formula; space group; method; result
hexagonal YRh; P6₃/mmc; DFT-PBEsol; unit cell volume (Z = 2) 85.90 Å³
orthorhombic BaCdSe₂; Pnma; HSEsol; "unit cell volume 465.3 Å³; number of atoms in the cell 16"
monoclinic Sr₂Mn(PO₄)(P₂O₇); P2₁/c; r2SCAN+U; unit cell volume (Z = 4) 862.2 Å³
orthorhombic TlTbF₆; Amm2; r2SCAN+rVV10; unit cell volume (16 atoms) 189.4 Å³
cubic CoNiAs; F4̄3m; r2SCAN+rVV10; "unit cell volume (12 atoms) 153.2 Å³; volume per atom 12.77 Å³"
rhombohedral ordered Ge₀.₂₅Si₀.₇₅; R3m; DFT-r2SCAN; "unit cell volume (hexagonal axes) 248.7 Å³; number of atoms in the cell 12; volume per atom 20.72 Å³"
triclinic HfTiZr₂Se₂Te₆; P1; r2SCAN+D3(BJ); "unit cell volume 344.8 Å³; number of formula units Z 1"
Rh2Ta9S6; P-62m; DFT-r2SCAN; "unit cell volume 315.5 Å³; number of atoms in the cell 17"